Simulation summary

formula	space group	system	functional	remark	result
hexagonal SrAu<sub>2</sub>Al<sub>3</sub>	P6/mmm	-	r2SCAN	-	near-Fermi-level density of states (DOS, window half-width ≈ 0.2 eV) 0.314 states/eV per atom; isotropically averaged Drude plasma energy 6.115 eV; in-plane Drude plasma frequency 5.923 eV; c-axis Drude plasma frequency 6.484 eV; ρ × λ (directional average) 13.42 10⁻¹⁶ Ω m²; product of resistivity and electron mean free path in the ab plane 13.34 10⁻¹⁶ Ω m²
Cr2C	Pnnm	-	PBEsol	-	near-Fermi-level density of states (DOS, window half-width ≈ 0.2 eV) 0.867 states/eV per atom
tetragonal AgCuSb (100)	I4/mmm	film thickness 6.3 Å	PBEsol	-	near-Fermi-level density of states (DOS, window half-width ≈ 0.2 eV) 0.424 states/eV per atom
monoclinic Al<sub>2</sub>In<sub>2</sub>PAs<sub>3</sub>	C2/m	-	SOGGA	-	near-Fermi-level density of states (DOS, window half-width ≈ 0.2 eV) 0.408 states/eV per atom
tetragonal LaY<sub>4</sub>Cu	P4/mmm	-	HSEsol+SOC	-	near-Fermi-level density of states (DOS, window half-width ≈ 0.2 eV) 1.171 states/eV per atom
cubic Sc<sub>3</sub>FeO	Pm-3m	biaxial ε<sub>∥</sub> = -1.5%, (111) plane	SOGGA11	-	near-Fermi-level density of states (DOS, window half-width ≈ 0.2 eV) 1.175 states/eV per atom; spin polarization ratio near the Fermi energy 19.08 %; maximum site-projected spin moment 2.083 μ_B; strain energy 5.587 meV atom⁻¹; average in-plane normal stress (+ tensile, − compressive) -3.036 GPa
Pt2Mo-type VNi<sub>2</sub>	Immm	biaxial ε<sub>∥</sub> = +3.6%, (001) plane	vdW-DF3-opt1	-	near-Fermi-level density of states (DOS, window half-width ≈ 0.2 eV) 0.958 states/eV per atom; Fermi velocity averaged over the Fermi surface 3.239 10⁵ m/s
orthorhombic Cr<sub>3</sub>C	Immm	-	r2SCAN	-	near-Fermi-level density of states (DOS, window half-width ≈ 0.2 eV) 0.965 states/eV per atom; Fermi velocity averaged over the Fermi surface 2.957 10⁵ m/s
tetragonal Sr<sub>3</sub>Tl	P4/mmm	-	LDA	doubtful: it relaxed to a cell whose proportions differ from the given one's by over 8%	near-Fermi-level density of states (DOS, window half-width ≈ 0.2 eV) 0.906 states/eV per atom; Fermi velocity averaged over the Fermi surface 3.225 10⁵ m/s
PtNiCu2	I-4m2	-	HSE06	-	near-Fermi-level density of states (DOS, window half-width ≈ 0.2 eV) 0.403 states/eV per atom
bct tin (001)	I4/mmm	film thickness 16.9 Å	WC	-	near-Fermi-level density of states (DOS, window half-width ≈ 0.2 eV) 0.490 states/eV per atom
cubic TiMo<sub>2</sub>Ir	F-43m	in the unit cell of TiMo<sub>2</sub>Al	vdW-DF-cx	-	near-Fermi-level density of states (DOS, window half-width ≈ 0.2 eV) 0.878 states/eV per atom; Fermi velocity averaged over the Fermi surface 3.118 10⁵ m/s
orthorhombic PtZn<sub>7</sub>Ni	Fmm2	-	HSEsol	-	near-Fermi-level density of states (DOS, window half-width ≈ 0.2 eV) 0.248 states/eV per atom
hexagonal MgNi<sub>3</sub> (0001)	P6<sub>3</sub>/mmc	film thickness 6.2 Å	LDA	-	near-Fermi-level density of states (DOS, window half-width ≈ 0.2 eV) 1.381 states/eV per atom; spin polarization ratio near the Fermi energy -62.59 %; maximum site-projected spin moment 0.548 μ_B; MCA energy (positive for easy-axis anisotropy) -0.070 meV atom⁻¹; magnetocrystalline anisotropy constant times film thickness, K·t (positive for an easy axis) -0.606 mJ/m²; m<sub>L</sub> (most magnetic element) 0.036 μ_B
tetragonal MoTa<sub>2</sub>W<sub>3</sub>	P4/mmm	-	OFR2	-	near-Fermi-level density of states (DOS, window half-width ≈ 0.2 eV) 0.432 states/eV per atom
tetragonal ScTiO	P4/nmm	-	HSE06	-	near-Fermi-level density of states (DOS, window half-width ≈ 0.2 eV) 0.522 states/eV per atom; G<sub>VRH</sub> 83.99 GPa; aggregate Young's modulus Y (VRH) 214.6 GPa; elastic stiffness constant C<sub>11</sub> 267.2 GPa; elastic stiffness constant C<sub>12</sub> 82.18 GPa; elastic stiffness constant C<sub>13</sub> 135.6 GPa